Calculations on Ba2CdCl6 [P21/c] with r2SCAN+rVV10 shifted to the HSE06 gap yield a 589 nm refractive index along an indicatrix axis inclined at 12° to a of 1.79, a RI at 589 nm (45° from the c axis) of 1.82 and a refractive index at 589 nm for light polarized along b of 1.82.